Calculated properties

At the DFT (LDA) level, Ti3Pt [Pm-3n] shows an enthalpy of formation of -0.71 eV atom⁻¹. At the DFT (r2SCAN) level, hexagonal ScMn6AlGe5 [P-6m2] shows a calculated density of 6.83 g/cm^3, a ΔE vs. competing phases of 22 meV/atom, an energy of cohesion of 3.86 eV atom⁻¹ and an electronic density of states at the Fermi level N(EF) of 0.37 per eV per atom. According to DFT (r2SCAN), Ti5ON4 [I4/mmm] has a calculated density of 5.43 g/cm^3, an energy of cohesion of 6.61 eV atom⁻¹ and an electronic density of states at the Fermi level N(EF) of 0.427 per eV per atom. According to r²SCAN+D3(BJ), Cd5SSe2Te2 [R3m] has a volume per atom of 30.0 Å³ per atom. According to DFT (r2SCAN), orthorhombic PbGeF8 [Cmmm] has a calculated density of 5.51 g/cm^3, a ΔE vs. competing phases of 8 meV/atom and an energy of cohesion of 3.66 eV atom⁻¹. According to G0W0@r²SCAN, triclinic MnCrRh2O6 [P1] (start: r²SCAN) has a spin splitting of the conduction band edge (r2SCAN+G0W0) of 0.00 eV and a spin splitting ΔE_VBM (G₀W₀/r²SCAN) of 0.00 eV. At the DFT (PBEsol) level, orthorhombic Hf2Mo2CN [Cmmm] ((010) biaxial strain, ε = +1%) shows an electronic density of states near the Fermi level (within about 0.2 eV) of 0.622 states/eV per atom, an E_strained − E_unstrained of 4.020 meV/atom and a ⟨σ∥⟩ (tension positive) of 4.589 GPa. According to hybrid DFT (HSE06), scheelite-type KOsO4 has a volume per atom of 17.9 Å³ per atom. According to PBEsol, harmonic, rhombohedral La2MgNiO6 [R-3] (element: Ni) has a lowest Γ-point optical phonon frequency (PBEsol, negative if imaginary) of 65 cm⁻¹, an ω_max(Γ) (PBEsol, no NAC) of 688 cm⁻¹, a PBEsol-calculated frequency of the lowest-lying cell-doubling phonon (negative for an unstable mode) of 67 cm⁻¹, a largest imaginary phonon frequency from PBEsol (shown as negative, 0 if none) of 0 cm⁻¹, a maximum lattice vibrational frequency at the PBEsol level of 699 cm⁻¹ and a centroid of the PBEsol phonon density of states of 338 cm⁻¹. At the hybrid DFT (HSE06) level, rhombohedral CsNa3Se2 [R-3m] shows a calculated bandgap energy of 2.61 eV. According to DFT (PBE), fluorite-type nickel disilicide (P = 6 GPa) has an electronic density of states near the Fermi level (within about 0.2 eV) of 0.291 states/eV per atom and an average Fermi velocity of 6.603 10⁵ m/s. At the DFT (PBEsol) level, orthorhombic SnSrTi2O6 [Amm2] shows a lowest optical-branch frequency at the BZ center (negative for an imaginary mode) of -52.68 cm⁻¹.